Simulation summary

formula, symmetry, case, method, δ(Np) relative to NpAl2 [mm/s]
Ba2NpS4, Pbam, 237Np Mössbauer spectrum, r²SCAN+rVV10, -2
Li2CeNpSe4, P2/m, 237Np Mössbauer spectrum, r²SCAN, 22